First-principles data

## Ce2N2S [No. 164]
r²SCAN results
volume: 17.8 Å³/atom